DFT results

Compound & Space group & Theory & Result \\
\hline
Na3YCl6 & R-3 & PET-OMat-S (machine-learned potential) & cell volume (hexagonal axes) 826.9 Å³; number of formula units Z 3 \\
ω-Zr & P6/mmm & PBEsol & unit cell volume 66.59 Å³; number of atoms in the cell 3 \\